Calculated properties

TiCuBi [Pmma] by r2SCAN+rVV10 → conventional cell volume 124.2 Å³, number of atoms in the cell 6
Ni3In2Se [R-3m] by r2SCAN → conventional cell volume (hexagonal axes, Z = 6) 674.3 Å³
SrLa9Sn2O18 [P-3] by HSE06 → conventional cell volume (Z = 2) 1045 Å³
NiTi2Te5 [Pm] by r2SCAN+rVV10 → conventional cell volume (Z = 8) 1635 Å³
Sc3Pt2Au [P4/mmm] by r2SCAN → conventional cell volume (Z = 1) 109.6 Å³, volume per atom 18.26 Å³
NbHf3C4 [Pmmm] by r2SCAN → conventional cell volume 97.09 Å³, number of formula units Z 1, volume per atom 12.14 Å³
TiNb3V8B8C4 [Cmmm] by r2SCAN → conventional cell volume (Z = 2) 470.4 Å³
YScSe2 [R-3m] by r2SCAN → conventional cell volume (hexagonal axes, 12 atoms) 265.3 Å³, volume per atom 22.11 Å³
forsterite (Mg2SiO4) [Pnma] by HSEsol → conventional cell volume (28 atoms) 283.9 Å³
PbZn5S3Se3 [Cm] by LDA → conventional cell volume (Z = 2) 531.1 Å³, volume per atom 22.13 Å³
Li3Ag5Cd8In8S24 [P2] by r2SCAN → conventional cell volume 1175 Å³, number of formula units Z 1, volume per atom 24.47 Å³
CdAuSb [P63mc] by MACE-MPA-0 (machine-learned potential) → conventional cell volume (Z = 2) 146.9 Å³
TlCr3TaO9 [P-6c2] by PBE+U → conventional cell volume 473.2 Å³, number of formula units Z 2
germanium dibromide (GeBr2) [Pnma] by r2SCAN → conventional cell volume 381.4 Å³, number of formula units Z 4, volume per atom 31.78 Å³
Zr4AuCu [I422] by r2SCAN → conventional cell volume (Z = 2) 241.9 Å³
Na6LiCuS4 [C2/m] by PBEsol → conventional cell volume 534.7 Å³, number of atoms in the cell 24, volume per atom 22.28 Å³